Calculated properties

At the DFT-r2SCAN level, the Ni2Si/Si(111) contact, with interfacial P shows an interface energy of 0.55 J/m^2.

At the DFT-PBEsol level, Ti2Al3Ta2 [R-3m] shows a mean atomic volume of 16.1 Å³/atom.

At the DFT-r2SCAN level, ZnRhCaSi2 [I-4m2] shows a Rh 4d orbital occupancy per atom of 8.6, a centre of gravity of the occupied Rh 4d states with respect to the Fermi energy of -2.83 eV, a Zn 3d orbital occupancy per atom of 9.9, a centre of gravity of the occupied Zn 3d states with respect to the Fermi energy of -7.83 eV, a Si 3p orbital occupancy per atom of 3.4 and a centre of gravity of the occupied Si 3p states with respect to the Fermi energy of -3.41 eV.

At the DFT-r2SCAN level, Ti5FeSb3 [P63/mcm] shows a net spin moment of 0.14 μB/atom.

At the optB88-vdW level, half-Heusler NbIrGe [F-43m] shows a lowest zone-centre optic mode frequency (negative when imaginary) of 189.9 1/cm.

According to DFT-r2SCAN, Sn3MgCu2S8 [R-3m] has an EFG tensor eigenvalue Vzz for Cu of 0.47 ×10²¹ V/m², an EFG asymmetry parameter η at the Cu site of 0.00, a Cu NQCC (absolute value) of 2.52 MHz, a Cu NQR frequency ν_NQR (highest line) of 1.26 MHz, an EFG tensor eigenvalue Vzz for Mg of 0.011 ×10²¹ V/m² and an EFG asymmetry parameter η at the Mg site of 0.00.

According to DFT-r2SCAN, the (0001) surface of 9R Li [R-3m] has a surface energy per unit area of 0.50 J/m^2.

According to r²SCAN + spin-orbit coupling, n-type conduction in AlBiS3 [P21/c] has an absolute Seebeck coefficient S(T = 600 K) at doping level N = 1e+18 cm⁻³ of -720 μV/K, an absolute Seebeck coefficient S(T = 600 K) at doping level N = 1e+19 cm⁻³ of -522 μV/K, an absolute Seebeck coefficient S(T = 600 K) at doping level N = 1e+20 cm⁻³ of -324 μV/K and an absolute Seebeck coefficient S(T = 600 K) at doping level N = 1e+21 cm⁻³ of -126 μV/K.

At the r²SCAN+rVV10 level, SnNa2GeCl6 [R3] shows a ΔE_hull of 31 meV atom⁻¹, an atomisation energy per atom of 3.25 eV/atom, a ρ of 2.64 g cm⁻³ and a DFT+SOC formation energy of -1.481 eV/atom.

At the DFT-r2SCAN level, Nb5Ga3 [I4/mcm] shows an elastic modulus c11 of 334 GPa, an elastic modulus c12 of 88.4 GPa, an elastic modulus c13 of 117 GPa, an elastic modulus c33 of 274 GPa, an elastic modulus c44 of 94.0 GPa and an elastic modulus c66 of 103 GPa.

At the r²SCAN+rVV10 level, the cubic ScAl3(100)/orthorhombic BiInO3(110) interface shows a minimum interfacial distance of 1.81 Å and an interface dipole (ID) of 0.57 eV.

At the r²SCAN+rVV10 level, melt-quenched amorphous Si0.4Al0.31Hf0.29O0.942N0.602 (remark: a learned potential made the glass) shows a minimum thermal conductivity κ_min at room temperature from the Cahill model of 1.2 W m-1 K-1, a high-temperature limit of the Cahill-Pohl minimum thermal conductivity of 1.4 W m-1 K-1, a speed of sound (longitudinal) of 6.38 km/s and a transverse elastic wave velocity of 3.45 km/s.

At the DFT-HSE06 level, a vacancy of Y next to interstitial H in cubic Y2O3 [Ia-3] shows a metastable (-/0) defect level above the top of the valence band of 1.37 eV, a metastable (-/0) defect level below the bottom of the conduction band of 4.29 eV, a metastable (2-/-) defect level above the top of the valence band of 1.49 eV, a metastable (2-/-) defect level below the bottom of the conduction band of 4.17 eV, a metastable (4-/3-) defect level above the top of the valence band of 4.09 eV and a metastable (4-/3-) defect level below the bottom of the conduction band of 1.57 eV.

At the DFT-r2SCAN level, Sn3AlCa4 [Pmm2] shows a mean atoms-in-molecules (AIM) charge on Ca of 1.36 e, a mean atoms-in-molecules (AIM) charge on Al of -0.66 e and a mean atoms-in-molecules (AIM) charge on Sn of -1.59 e.

At the DFT-r2SCAN level, Ti2Co4CuRh [P4/mmm] (at 10 GPa) (remark: doubtful) shows a N(E) within ~0.4 eV of EF of 0.495 states/eV per atom, a spin polarization ratio near the Fermi energy of -75.07 % and a largest single-site spin moment (m_max) of 1.757 Bohr magnetons.

At the HSE06 + spin-orbit coupling level, p-type carriers in AgCaAsO4 [Cmcm] shows a maximum PF/τ at room temperature of 23 ×10¹⁰ W/(m K² s), a maximum PF/τ at 600 K of 50 ×10¹⁰ W/(m K² s) and a maximum PF/τ at 900 K of 65 ×10¹⁰ W/(m K² s).

According to r²SCAN+U and HSE06, NiMgGe2O6 [C2/c] has a static k value of 8.0.

At the DFT-r2SCAN level, Ba2OBr2 [Ibam] shows a calculated E_gap of 3.63 eV.

At the DFT-r2SCAN level, Al12Ir7La2 [P-6] shows a La 5d orbital occupancy per atom of 2.2, a centre of gravity of the occupied La 5d states with respect to the Fermi energy of -2.61 eV, a La 4f orbital occupancy per atom of 0.2, a centre of gravity of the occupied La 4f states with respect to the Fermi energy of -1.81 eV, an Ir 5d orbital occupancy per atom of 8.2 and a centre of gravity of the occupied Ir 5d states with respect to the Fermi energy of -3.07 eV.

According to DFT-r2SCAN, TiTa2NbB4 [Pmm2] has a density of states at the Fermi level with spin-orbit coupling of 0.23 per eV per atom and a cohesive energy with SOC of 7.25 eV/atom.

According to DFT-r2SCAN, K2TcO4 [C2/m] has a K 3p orbital occupancy per atom of 6.0, an occupied K 3p band center relative to the valence band maximum of -14.04 eV, a Tc 4d orbital occupancy per atom of 4.4, an occupied Tc 4d band center relative to the valence band maximum of -6.51 eV, an O 2p orbital occupancy per atom of 4.8 and an occupied O 2p band center relative to the valence band maximum of -4.64 eV.

According to r²SCAN+U, VZrO4 [Cmmm] has an E_f of -3.05 eV/atom.

At the r²SCAN+rVV10 level, CdBaS2 [Pnma] shows a Ba 5p orbital occupancy per atom of 6.0, an occupied Ba 5p band center relative to the valence band maximum of -11.95 eV, a Cd 4d orbital occupancy per atom of 10, an occupied Cd 4d band center relative to the valence band maximum of -7.77 eV, a S 3p orbital occupancy per atom of 5.3 and an occupied S 3p band center relative to the valence band maximum of -1.64 eV.

At the DFT-r2SCAN level, BeNi3Fe5Ti3Sc12 [R3m] shows an E_f of -0.17 eV/atom.

At the DFT-HSE06 level, a zinc substitutional on copper (Zn_{Cu}) in Cu3AgO2 [R-3m] shows a (0/+) defect level above the top of the valence band of 1.34 eV, a (0/+) defect level below the bottom of the conduction band of 0.61 eV, a (-/0) defect level above the top of the valence band of 1.95 eV and a (-/0) defect level below the bottom of the conduction band of 0.00 eV.

According to r²SCAN+rVV10, boron phosphide [P-6m2] (-1% axial strain in the [1-100] direction) has a mean lateral strain ε_lat of 0.126 %.

At the r²SCAN+rVV10 with HSE06 band edges level, an oxygen substitutional on selenium (O_{Se}) in silicon diselenide [P21/c] (4e site at (0.16, 0.03, 0.2), most favorable growth conditions for the defect) shows a defect formation enthalpy with the Fermi energy at midgap of 0.71 eV.

According to r²SCAN and HSE06, AlNiNd3S7 [P63] has a largest squared electromechanical coupling factor for thickness-shear vibration of 7.8 %, a maximum effective transverse piezoelectric coefficient e31,f of 0.72 C m⁻² and a highest figure of merit for piezoelectric energy harvesting of 3.6 GPa.

According to r²SCAN+rVV10, Sn2BaAs2 [R-3m] has a lightness (L*) of 77, an a* of -4, a color parameter b* of -1 and a metric chroma C*ab of 4.

According to r²SCAN with HSE06 band edges, a tin monovacancy (V_{Sn}) in SnHfSi2O7 [C2] (at the chemical potential limit most favorable to the defect) (remark: further charges may be stable) has an E_f(q = 0, EF = E_VBM) of 1.34 eV, an E_f(q = -1, EF = E_VBM) of 2.37 eV and an E_f(q = -2, EF = E_VBM) of 3.81 eV.

At the r²SCAN+rVV10 level, ZnLu2S4 [P-3m1] (gap: HSE06, wavelength: 589, thickness: 500) shows a calculated Kane energy parameter of the lowest vertical band-to-band transition of 0.41 eV.

At the DFT-r2SCAN level, BaBiAlO4 [P21/m] shows a Bi NQCC (absolute value) of 603 MHz, a Bi NQR frequency ν_NQR (highest line) of 100 MHz, an EFG tensor eigenvalue Vzz for Al of -1.53 ×10²¹ V/m², an EFG asymmetry parameter η at the Al site of 0.02, an Al NQCC (absolute value) of 5.43 MHz and an Al NQR frequency ν_NQR (highest line) of 1.63 MHz.